Task: estimate the r2SCAN result for K3Ho(PO4)2 (P21/m) (at 300 K).
Answer: phonon thermal conductivity 1.4 W m-1 K-1, isotopically pure lattice thermal conductivity 1.4 W m-1 K-1, polycrystalline lattice thermal conductivity (100 nm grain size) 1.2 W m-1 K-1, phononic thermal diffusivity 0.64 mm²/s and ρc_v 2.18 MJ/(m³ K)

Task: estimate the r2SCAN result for Tb2SnS5 (Pbam, #55) (T = 300 K).
Answer: phonon thermal conductivity 3.7 W m-1 K-1, isotopically pure lattice thermal conductivity 3.7 W m-1 K-1, polycrystalline lattice thermal conductivity (100 nm grain size) 2.5 W m-1 K-1, phononic thermal diffusivity 2.0 mm²/s, ρc_v 1.82 MJ/(m³ K) and specific-heat-weighted anharmonic phonon linewidth in percent of frequency 1.9

Task: estimate the r2SCAN+U result for MnSn2O6 (P4_2/mnm, #136) (T = 600 K).
Answer: phonon thermal conductivity 13 W m-1 K-1, isotopically pure lattice thermal conductivity 13 W m-1 K-1, polycrystalline lattice thermal conductivity (100 nm grain size) 8.3 W m-1 K-1, phononic thermal diffusivity 3.8 mm²/s, ρc_v 3.40 MJ/(m³ K) and specific-heat-weighted anharmonic phonon linewidth in percent of frequency 1.9

Q: What does r2SCAN give for Gd3SbO7 (Cmcm, #63) (T = 300 K)?
A: The phonon thermal conductivity is 2.0 W m-1 K-1, the isotopically pure lattice thermal conductivity is 2.0 W m-1 K-1, the polycrystalline lattice thermal conductivity (100 nm grain size) is 1.7 W m-1 K-1, the phononic thermal diffusivity is 0.84 mm²/s, the ρc_v is 2.41 MJ/(m³ K) and the specific-heat-weighted anharmonic phonon linewidth in percent of frequency is 7.1.

Task: estimate the r2SCAN+U result for BiMnWO6 (Cc, #9) (T = 300 K).
Answer: phonon thermal conductivity along the a axis 2.2 W m-1 K-1, κL,b 1.9 W m-1 K-1 and κph ∥ c 1.6 W m-1 K-1

Task: estimate the r2SCAN result for spinel Na2WO4 (T = 300 K).
Answer: phonon thermal conductivity 2.4 W m-1 K-1, isotopically pure lattice thermal conductivity 2.5 W m-1 K-1, polycrystalline lattice thermal conductivity (100 nm grain size) 2.0 W m-1 K-1, phononic thermal diffusivity 1.0 mm²/s, ρc_v 2.41 MJ/(m³ K) and specific-heat-weighted anharmonic phonon linewidth in percent of frequency 3.1

Task: estimate the r2SCAN result for Ba2CuF6 (Cmce, #64) (T = 300 K).
Answer: phonon thermal conductivity along the a axis 0.77 W m-1 K-1, κL,b 1.1 W m-1 K-1 and κph ∥ c 1.0 W m-1 K-1

Q: What does r2SCAN+U give for Mn2InTaO6 (R3) (at 600 K)?
A: The phonon thermal conductivity is 2.8 W m-1 K-1, the isotopically pure lattice thermal conductivity is 2.8 W m-1 K-1, the polycrystalline lattice thermal conductivity (100 nm grain size) is 2.3 W m-1 K-1, the phononic thermal diffusivity is 0.87 mm²/s, the ρc_v is 3.26 MJ/(m³ K) and the specific-heat-weighted anharmonic phonon linewidth in percent of frequency is 6.8.

Task: estimate the r2SCAN result for Eu2BrClF2 (P4mm, #99) (T = 600 K).
Answer: phonon thermal conductivity 1.1 W m-1 K-1, isotopically pure lattice thermal conductivity 1.1 W m-1 K-1, polycrystalline lattice thermal conductivity (100 nm grain size) 0.93 W m-1 K-1, phononic thermal diffusivity 0.53 mm²/s, ρc_v 1.99 MJ/(m³ K) and specific-heat-weighted anharmonic phonon linewidth in percent of frequency 6.4

Q: What does r2SCAN give for Na5Er4Si4O16F (I-4, #82) (T = 300 K)?
A: The phonon thermal conductivity along the a axis is 1.7 W m-1 K-1, the κL,b is 1.7 W m-1 K-1 and the κph ∥ c is 2.4 W m-1 K-1.

Q: What does r2SCAN give for LiGaW2O8 (P2/c) (at 300 K)?
A: The phonon thermal conductivity is 3.3 W m-1 K-1, the isotopically pure lattice thermal conductivity is 3.3 W m-1 K-1, the polycrystalline lattice thermal conductivity (100 nm grain size) is 2.7 W m-1 K-1, the phononic thermal diffusivity is 1.2 mm²/s, the ρc_v is 2.82 MJ/(m³ K) and the specific-heat-weighted anharmonic phonon linewidth in percent of frequency is 3.0.

Task: estimate the r2SCAN+U result for AgNiPd2O6 (C2/m, #12) (T = 300 K).
Answer: phonon thermal conductivity along the a axis 9.2 W m-1 K-1, κL,b 8.9 W m-1 K-1 and κph ∥ c 2.0 W m-1 K-1

Task: estimate the r2SCAN result for GaVO4 (Cmcm, #63) (T = 600 K).
Answer: phonon thermal conductivity along the a axis 7.2 W m-1 K-1, κL,b 5.6 W m-1 K-1 and κph ∥ c 5.4 W m-1 K-1

Task: estimate the r2SCAN result for Sr2CuF6 (Cmce) (at 300 K).
Answer: phonon thermal conductivity 2.5 W m-1 K-1, isotopically pure lattice thermal conductivity 2.5 W m-1 K-1, polycrystalline lattice thermal conductivity (100 nm grain size) 2.0 W m-1 K-1, phononic thermal diffusivity 1.0 mm²/s, ρc_v 2.46 MJ/(m³ K) and specific-heat-weighted anharmonic phonon linewidth in percent of frequency 5.0

Q: What does r2SCAN+rVV10 give for BaGd2S4 (Pnma, #62) (T = 600 K)?
A: The phonon thermal conductivity along the a axis is 1.1 W m-1 K-1, the κL,b is 2.4 W m-1 K-1 and the κph ∥ c is 1.4 W m-1 K-1.

Task: estimate the r2SCAN result for Sc4SbN3 (P6_3/mmc, #194) (T = 300 K) (remark: metallic, and in good metals electrons carry most of the heat; the lattice part leaves out scattering by electrons, so may be too high).
Answer: phonon thermal conductivity 10 W m-1 K-1, isotopically pure lattice thermal conductivity 11 W m-1 K-1, polycrystalline lattice thermal conductivity (100 nm grain size) 7.7 W m-1 K-1, phononic thermal diffusivity 4.3 mm²/s, ρc_v 2.40 MJ/(m³ K) and specific-heat-weighted anharmonic phonon linewidth in percent of frequency 0.94

Task: estimate the r2SCAN result for CaAl2As2 (R-3m, #166) (T = 300 K).
Answer: phonon thermal conductivity along the a axis 15 W m-1 K-1, κL,b 15 W m-1 K-1 and κph ∥ c 12 W m-1 K-1

Task: estimate the r2SCAN+rVV10 result for ordered SrBr1.6Cl0.4 (P4/n, #85) (T = 300 K).
Answer: phonon thermal conductivity 0.85 W m-1 K-1, isotopically pure lattice thermal conductivity 0.86 W m-1 K-1, polycrystalline lattice thermal conductivity (100 nm grain size) 0.75 W m-1 K-1, phononic thermal diffusivity 0.64 mm²/s, ρc_v 1.33 MJ/(m³ K) and specific-heat-weighted anharmonic phonon linewidth in percent of frequency 3.5

Task: estimate the r2SCAN+U result for ScVSbO6 (C2/c, #15) (T = 600 K).
Answer: phonon thermal conductivity along the a axis 3.7 W m-1 K-1, κL,b 3.2 W m-1 K-1 and κph ∥ c 2.8 W m-1 K-1

Q: What does r2SCAN give for LiSrN (P4_2/mmc, #131) (T = 600 K)?
A: The phonon thermal conductivity along the a axis is 6.7 W m-1 K-1, the κL,b is 6.7 W m-1 K-1 and the κph ∥ c is 3.8 W m-1 K-1.

Q: What does r2SCAN give for LaCrO4(OH) (P2_1/c, #14) (T = 300 K)?
A: The phonon thermal conductivity is 1.6 W m-1 K-1, the isotopically pure lattice thermal conductivity is 1.6 W m-1 K-1, the polycrystalline lattice thermal conductivity (100 nm grain size) is 1.5 W m-1 K-1, the phononic thermal diffusivity is 0.72 mm²/s and the ρc_v is 2.22 MJ/(m³ K).

Task: estimate the r2SCAN result for Gd2CF2 (P-3m1) (at 600 K).
Answer: phonon thermal conductivity 2.9 W m-1 K-1, isotopically pure lattice thermal conductivity 2.9 W m-1 K-1, polycrystalline lattice thermal conductivity (100 nm grain size) 2.4 W m-1 K-1, phononic thermal diffusivity 1.1 mm²/s, ρc_v 2.59 MJ/(m³ K) and specific-heat-weighted anharmonic phonon linewidth in percent of frequency 6.3

Task: estimate the r2SCAN+U result for NiTi2O2(PO4)2 (P21/c) (at 600 K).
Answer: phonon thermal conductivity 3.3 W m-1 K-1, isotopically pure lattice thermal conductivity 3.3 W m-1 K-1, polycrystalline lattice thermal conductivity (100 nm grain size) 2.8 W m-1 K-1, phononic thermal diffusivity 1.0 mm²/s, ρc_v 3.14 MJ/(m³ K) and specific-heat-weighted anharmonic phonon linewidth in percent of frequency 3.4

Q: What does r2SCAN give for CuAu-ordered In0.5Ga0.5P (T = 300 K)?
A: The phonon thermal conductivity along the a axis is 63 W m-1 K-1, the κL,b is 63 W m-1 K-1 and the κph ∥ c is 53 W m-1 K-1.